Compound & Symmetry & Functional & Result \\
\hline
B2 IrGa & - & r²SCAN & calculated density 15.69 g cm⁻³; cohesive energy per atom 5.41 eV atom⁻¹; DOS(E_F) 0.26 per eV per atom \\
AlCrO3 & R-3 & r2SCAN+rVV10 & calculated density 4.67 g cm⁻³; energy above the convex hull of competing phases 17 meV per atom; cohesive energy per atom 6.12 eV atom⁻¹ \\
orthorhombic BaHgGeS4 & Ama2 & r2SCAN+rVV10 & calculated density 4.83 g cm⁻³; energy above the convex hull of competing phases -11 meV per atom; cohesive energy per atom 3.81 eV atom⁻¹ \\
tetragonal B3N & P-4m2 & r²SCAN & calculated density 2.88 g cm⁻³; energy above the convex hull of competing phases 328 meV per atom; cohesive energy per atom 6.20 eV atom⁻¹; DOS(E_F) 0.08 per eV per atom \\
Co3Ni2Be4B & P4/mmm & r²SCAN & calculated density 6.83 g cm⁻³; cohesive energy per atom 4.81 eV atom⁻¹; DOS(E_F) 0.309 per eV per atom \\
monoclinic BeAl2S4 & Pc & r²SCAN & calculated density 2.34 g cm⁻³; energy above the convex hull of competing phases 8 meV per atom; cohesive energy per atom 4.50 eV atom⁻¹ \\
cubic VW3 & Fm-3m & r²SCAN & calculated density 16.44 g cm⁻³; cohesive energy per atom 7.24 eV atom⁻¹; DOS(E_F) 0.39 per eV per atom \\
tetragonal Zr4CSb2 & I4/mmm & r²SCAN & calculated density 6.99 g cm⁻³; cohesive energy per atom 5.78 eV atom⁻¹; DOS(E_F) 0.65 per eV per atom \\